Computed values

Formula & Symmetry & Theory & Result & observed \\
\hline
Hf4InAlC2 & P-3m1 & r²SCAN & energy above hull 27 meV/atom; cohesive energy 6.63 eV/atom; states at Fermi level 0.26 per eV per atom; unenhanced Sommerfeld coefficient 4.88 mJ/(mol K²); density 10.7 g/cm³; formation energy with spin-orbit coupling -0.795 eV/atom & - \\
Zr2V3Mn & R-3m & r²SCAN & energy above hull 13 meV/atom; cohesive energy 4.84 eV/atom; states at Fermi level 0.80 per eV per atom; unenhanced Sommerfeld coefficient 11.40 mJ/(mol K²); density 6.47 g/cm³ & - \\
PaFeH5 & Immm & r²SCAN & energy above hull 39 meV/atom; cohesive energy 3.51 eV/atom; states at Fermi level 0.32 per eV per atom; unenhanced Sommerfeld coefficient 5.32 mJ/(mol K²); density 8.97 g/cm³; formation energy with spin-orbit coupling -0.268 eV/atom & - \\
Zn9Ga2Al & P4/mmm & r²SCAN & energy above hull 56 meV/atom; cohesive energy 1.82 eV/atom; states at Fermi level 0.30 per eV per atom; unenhanced Sommerfeld coefficient 8.4 mJ/(mol K²); density 6.97 g/cm³ & - \\
Ti6GaSn & Pm-3 & r²SCAN & energy above hull 26 meV/atom; cohesive energy 4.59 eV/atom; states at Fermi level 0.87 per eV per atom; unenhanced Sommerfeld coefficient 16.32 mJ/(mol K²); density 5.65 g/cm³; formation energy with spin-orbit coupling -0.319 eV/atom & - \\
Mn2PdPt & I4/mmm & r²SCAN & energy above hull 0.0 meV/atom; cohesive energy 4.72 eV/atom; states at Fermi level 0.10 per eV per atom; unenhanced Sommerfeld coefficient 0.96 mJ/(mol K²); density 11.63 g/cm³; formation energy with spin-orbit coupling -0.649 eV/atom & - \\
La3Ni2Cu2Si4 & Immm & r²SCAN & energy above hull 3 meV/atom; cohesive energy 5.04 eV/atom; states at Fermi level 0.67 per eV per atom; unenhanced Sommerfeld coefficient 17.3 mJ/(mol K²); density 6.17 g/cm³ & - \\
Ti4Sn2CO & P-3m1 & r²SCAN & energy above hull 100 meV/atom; cohesive energy 5.56 eV/atom; states at Fermi level 0.60 per eV per atom; unenhanced Sommerfeld coefficient 11.36 mJ/(mol K²); density 6.42 g/cm³; formation energy with spin-orbit coupling -1.094 eV/atom & - \\
cubic Laves phase CaPt2 & - & r²SCAN & energy above hull 0.0 meV/atom; cohesive energy 5.51 eV/atom; states at Fermi level 0.68 per eV per atom; unenhanced Sommerfeld coefficient 4.80 mJ/(mol K²); density 12.76 g/cm³; formation energy with spin-orbit coupling -1.002 eV/atom & - \\
Sr9Tl4H & I4/m & r²SCAN & energy above hull 7 meV/atom; cohesive energy 2.33 eV/atom; states at Fermi level 0.97 per eV per atom; unenhanced Sommerfeld coefficient 32.1 mJ/(mol K²); density 5.27 g/cm³; formation energy with spin-orbit coupling -0.456 eV/atom & - \\
Sc5TiPd6 & Immm & r²SCAN & energy above hull 29 meV/atom; cohesive energy 4.94 eV/atom; states at Fermi level 0.76 per eV per atom; unenhanced Sommerfeld coefficient 21.5 mJ/(mol K²); density 7.18 g/cm³ & - \\
HfAu6In & C2/m & r²SCAN & energy above hull 30 meV/atom; cohesive energy 3.97 eV/atom; states at Fermi level 0.21 per eV per atom; unenhanced Sommerfeld coefficient 3.84 mJ/(mol K²); density 16.83 g/cm³; formation energy with spin-orbit coupling -0.325 eV/atom & - \\
Y6Rh2Sn & Immm & r²SCAN & energy above hull 31 meV/atom; cohesive energy 4.99 eV/atom; states at Fermi level 0.66 per eV per atom; unenhanced Sommerfeld coefficient 13.95 mJ/(mol K²); density 6.01 g/cm³; formation energy with spin-orbit coupling -0.674 eV/atom & - \\
La2Ni4CuB4 & C2/m & r²SCAN & energy above hull 6 meV/atom; cohesive energy 5.47 eV/atom; states at Fermi level 0.46 per eV per atom; unenhanced Sommerfeld coefficient 12.0 mJ/(mol K²); density 7.28 g/cm³ & - \\
Cu2FeSn3S8 & R-3m & r²SCAN & energy above hull 6 meV/atom; cohesive energy 3.76 eV/atom; states at Fermi level 0.04 per eV per atom; unenhanced Sommerfeld coefficient 1.3 mJ/(mol K²); density 4.72 g/cm³; formation energy with spin-orbit coupling -0.481 eV/atom & Cu2FeSn3S8 (rhodostannite, I41/a): density 4.79 g/cm³ \\
Rh2CuSn & P4/mmm & r²SCAN & energy above hull 100 meV/atom; cohesive energy 4.78 eV/atom; states at Fermi level 0.49 per eV per atom; unenhanced Sommerfeld coefficient 4.60 mJ/(mol K²); density 11 g/cm³; formation energy with spin-orbit coupling -0.265 eV/atom & - \\